First-principles data

formula & symmetry & case & functional & specific surface energy [J/m^2] \\
\hline
(110) MgLaZnIn surface & #216 & film thickness 10.2 Å & MACE-MPA-0 (machine-learned potential) & 0.7 \\